{"formula": "LaSi6Y2", "sg": "P6/mmm, #191", "xc": "DFT (r2SCAN)", "unit cell volume (9 atoms) [Å³]": 179.6}
{"formula": "F12InNi3Rb2", "sg": "R-3m, #166", "xc": "r2SCAN+U", "cell volume (hexagonal axes, 54 atoms) [Å³]": 823.0, "volume per atom [Å³]": 15.24}